r2SCAN+rVV10 run on triclinic C13H15NO2 [P-1, No. 2] finished: electron effective mass m* = 8.70 m_e
DFT (r2SCAN) run on tetragonal chromium tantalum nitride Cr5Ta3N4 [P4mm, No. 99] finished: current spin polarization = -11 %
DFT (r2SCAN) run on hexagonal Y-Zr-Al compound YZr2Al6 [P6/mmm, No. 191] finished: electric field gradient V_zz at Al = 1.93 ×10²¹ V/m², asymmetry parameter η of the Al EFG tensor = 0.36, magnitude of e²qQ/h at the Al site = 6.85 MHz, Al NQR frequency ν_NQR (highest line) = 2.01 MHz
HSE06+SOC run on orthorhombic lithium lanthanum copper oxide LiLa4CuO8 [Cmmm, No. 65], electron carriers finished: thermopower S with 1e+18 carriers/cm³ at room temperature = -667 μV K⁻¹, thermopower S with 1e+19 carriers/cm³ at room temperature = -469 μV K⁻¹, thermopower S with 1e+20 carriers/cm³ at room temperature = -270 μV K⁻¹, thermopower S with 1e+21 carriers/cm³ at room temperature = -82 μV K⁻¹
Boltzmann equation in PET-MAD, on a structure that the potential relaxed and DFT didn't run on triclinic Bi2Se2O9 [P-1, No. 2], temperature: 300 finished: mean LTC at room temperature (phonon Boltzmann equation, machine-learned force field) = 0.71 W/(m K), maximum directional lattice thermal conductivity κ_lat at room temperature (BTE with MLIP force constants) = 0.82 W/(m K), MLIP-BTE phonon thermal conductivity at room temperature, minimised over all directions = 0.58 W/(m K), κ_ph anisotropy ratio (max/min, 300 K, MLFF + BTE) = 1.41, isotopically pure mean κ_L at room temperature (MLIP, BTE) = 0.71 W/(m K), mean frequency-normalised phonon linewidth at room temperature from MLIP-based Boltzmann transport = 5.60 %
DFT (r2SCAN) run on tetragonal Tb-Au-Al compound TbAu2Al2 [P4/nmm, No. 129] finished: worst-axis resistivity scaling figure of merit ρ_0 × λ = 18.2 ×10⁻¹⁶ Ω m²
r2SCAN+SOC run on cubic perovskite CsYbF3 (remark: The undoped crystal's own electrons and holes change the coefficient by 10 μV/K or more up to 10²¹ per cm³ at 300 K, up to 10²¹ at 600 K and up to 10²¹ at 900 K, and the second set's often at heavier doping and lower temperature too. Those values, of which some even have their sign reversed, hang on the gap, and on giving electrons and holes the same relaxation time. r2SCAN can close a real gap. HSE06 gives these bands a gap of 1.18 eV; The holes are so heavy that they may hop rather than move in bands, which the calculation assumes) finished: undoped thermopower S at room temperature with relaxation time inversely proportional to the DOS = -69 μV K⁻¹, undoped thermopower S at 600 K with relaxation time inversely proportional to the DOS = -32 μV K⁻¹, undoped thermopower S at 900 K with relaxation time inversely proportional to the DOS = -26 μV K⁻¹
r2SCAN+rVV10 run on monoclinic potassium technetium bromide KTcBr3 [C2/m, No. 12] finished: energy above the hull (EAH) = 100 meV/atom, atomization energy per atom = 3.45 eV atom⁻¹, crystal density = 4.03 g/cm³